r2SCAN+U gives delafossite CuFeO2 [R-3m] (temperature: 150) a relative weight of four-phonon processes in the scattering of heat-conducting phonons at 150 K (r2SCAN+U Boltzmann transport) of 14.3 % and a thermal-conductivity-weighted median phonon mean free path Λ_50 at 150 K (Boltzmann transport, r2SCAN with Hubbard U) of 290.0 nm.